Calculated properties

[DFT (r2SCAN)] KAg2AlF6 [R-3]: distance to the convex hull = 25 meV/atom, cohesive energy Ec = 4.18 eV/atom, theoretical density = 4.59 g/cm³
[r2SCAN+U] Fe2 K1 O6 [P-1, No. 2]: distance to the convex hull = 171 meV/atom, theoretical density = 3.65 g/cm³
[DFT (r2SCAN)] Au2 Ca1 O16 S4 [C2/m, No. 12]: distance to the convex hull = 0.0 meV/atom, cohesive energy Ec = 4.23 eV/atom, theoretical density = 4.12 g/cm³, formation enthalpy with spin-orbit coupling = -1.356 eV/atom
[r2SCAN+rVV10] K2 S2 Se1 [Cmc21, No. 36]: distance to the convex hull = 0.0 meV/atom, cohesive energy Ec = 3.11 eV/atom, theoretical density = 2.71 g/cm³
[r2SCAN+U] K4 Np1 O12 U3 [Im-3m, No. 229]: distance to the convex hull = 11 meV/atom, theoretical density = 6.78 g/cm³
[r2SCAN+rVV10] Ac1 Bi2 Rb3 S6 [C2/m, No. 12]: distance to the convex hull = 0.0 meV/atom, cohesive energy Ec = 3.84 eV/atom, theoretical density = 5.10 g/cm³, formation enthalpy with spin-orbit coupling = -1.291 eV/atom
[r2SCAN+rVV10] Fr4AuBr3 [Cmmm]: distance to the convex hull = 70 meV/atom, theoretical density = 5.59 g/cm³, formation enthalpy with spin-orbit coupling = -1.481 eV/atom
[DFT (r2SCAN)] O2 Pb2 Se1 Sr1 [P21/m, No. 11]: distance to the convex hull = 0.0 meV/atom, cohesive energy Ec = 4.25 eV/atom, theoretical density = 7.21 g/cm³, formation enthalpy with spin-orbit coupling = -1.577 eV/atom
[r2SCAN+rVV10] S6 Tl3 Tm2 Y1 [C2/m, No. 12] (remark: 4f levels left out): distance to the convex hull = 1 meV/atom, theoretical density = 6.77 g/cm³, formation enthalpy with spin-orbit coupling = -1.706 eV/atom
[DFT (r2SCAN)] Al2 C1 O1 [I-42d, No. 122]: distance to the convex hull = 102 meV/atom, cohesive energy Ec = 5.82 eV/atom, theoretical density = 3.05 g/cm³; vs measured: Al2 C1 O1 (wurtzite, P63mc): density 3.09 g/cm³ (X-ray density)
[r2SCAN+rVV10] CsRb2AsBr6 [P21/c]: distance to the convex hull = 68 meV/atom, cohesive energy Ec = 2.82 eV/atom, theoretical density = 3.80 g/cm³
[DFT (r2SCAN)] Mg2 S3 Sr1 [P-3m1, No. 164]: distance to the convex hull = 76 meV/atom, cohesive energy Ec = 4.21 eV/atom, theoretical density = 3.11 g/cm³
[DFT (r2SCAN)] I4 O12 Pd1 Ra1 [P1, No. 1]: distance to the convex hull = 0.0 meV/atom, cohesive energy Ec = 3.20 eV/atom, theoretical density = 5.49 g/cm³, formation enthalpy with spin-orbit coupling = -0.699 eV/atom
[DFT (r2SCAN)] C4 O12 Pb1 Sr3 [R32, No. 155]: distance to the convex hull = 59 meV/atom, cohesive energy Ec = 5.80 eV/atom, theoretical density = 4.00 g/cm³, formation enthalpy with spin-orbit coupling = -2.145 eV/atom
[DFT (r2SCAN)] SmTbN2 [R-3m] (remark: 4f levels left out): distance to the convex hull = 6 meV/atom, theoretical density = 9.01 g/cm³
[r2SCAN+U] F19 Fe10 O1 [Amm2, No. 38]: distance to the convex hull = 14 meV/atom, theoretical density = 4.27 g/cm³
[r2SCAN+U+rVV10] Br8 Cd1 Mn2 Pb1 [P2/m, No. 10]: distance to the convex hull = 61 meV/atom, theoretical density = 5.07 g/cm³, formation enthalpy with spin-orbit coupling = -1.067 eV/atom
[DFT (r2SCAN)] F5 Ir1 Li1 [C2/c, No. 15]: distance to the convex hull = 18 meV/atom, cohesive energy Ec = 3.97 eV/atom, theoretical density = 5.41 g/cm³, formation enthalpy with spin-orbit coupling = -2.122 eV/atom, atomisation energy per atom including spin-orbit effects = 3.89 eV/atom
[DFT (r2SCAN)] Ba2 H1 N1 [R-3m, No. 166]: distance to the convex hull = 13 meV/atom, cohesive energy Ec = 3.47 eV/atom, theoretical density = 5.01 g/cm³
[r2SCAN+rVV10] C20H34N2NiO10 [P-1, No. 2]: distance to the convex hull = 156 meV/atom, cohesive energy Ec = 4.53 eV/atom, theoretical density = 1.66 g/cm³
[r2SCAN+U] Li2 Mn3 O8 Sb1 [C2/m, No. 12]: distance to the convex hull = 29 meV/atom, theoretical density = 4.63 g/cm³, formation enthalpy with spin-orbit coupling = -2.017 eV/atom
[r2SCAN+rVV10] Cu1 Fr2 Nb1 S4 [Fddd, No. 70]: distance to the convex hull = 0.0 meV/atom, theoretical density = 4.90 g/cm³, formation enthalpy with spin-orbit coupling = -1.264 eV/atom
[DFT (r2SCAN)] Cs1 O8 Pu1 S2 [P-1, No. 2]: distance to the convex hull = 0.0 meV/atom, cohesive energy Ec = 4.87 eV/atom, theoretical density = 4.55 g/cm³, formation enthalpy with spin-orbit coupling = -2.146 eV/atom
[r2SCAN+rVV10] RbHgRhCl6 [P312]: distance to the convex hull = 45 meV/atom, cohesive energy Ec = 2.89 eV/atom, theoretical density = 3.79 g/cm³, formation enthalpy with spin-orbit coupling = -1.192 eV/atom
[DFT (r2SCAN)] Ca6N3IBr2 [P-3m1]: distance to the convex hull = 4 meV/atom, cohesive energy Ec = 4.12 eV/atom, theoretical density = 3.72 g/cm³, formation enthalpy with spin-orbit coupling = -1.547 eV/atom
[r2SCAN+U] Cr1 F4 Sn1 [I41md, No. 109]: distance to the convex hull = 211 meV/atom, theoretical density = 4.37 g/cm³, formation enthalpy with spin-orbit coupling = -2.417 eV/atom
[r2SCAN+rVV10] C26H34N2O4 [P-1, No. 2]: distance to the convex hull = 191 meV/atom, cohesive energy Ec = 4.71 eV/atom, theoretical density = 1.35 g/cm³
[r2SCAN+rVV10] Rb3Ca2Br7 [I4/mmm]: distance to the convex hull = 35 meV/atom, cohesive energy Ec = 3.59 eV/atom, theoretical density = 3.36 g/cm³
[r2SCAN+U] Mn2 O6 Sb1 V1 [P21/c, No. 14]: distance to the convex hull = 35 meV/atom, theoretical density = 5.80 g/cm³, formation enthalpy with spin-orbit coupling = -2.041 eV/atom
[r2SCAN+U] Br8 In1 Na2 Pu1 [P2/m, No. 10]: distance to the convex hull = 36 meV/atom, theoretical density = 4.46 g/cm³
[DFT (r2SCAN)] Li1 Lu1 Pb1 Se3 [C2/m, No. 12]: distance to the convex hull = 50 meV/atom, cohesive energy Ec = 4.16 eV/atom, theoretical density = 7.03 g/cm³, formation enthalpy with spin-orbit coupling = -1.404 eV/atom
[DFT (r2SCAN)] F6 Hg1 Pb2 [Immm, No. 71]: distance to the convex hull = 0.0 meV/atom, cohesive energy Ec = 3.51 eV/atom, theoretical density = 8.30 g/cm³, formation enthalpy with spin-orbit coupling = -2.152 eV/atom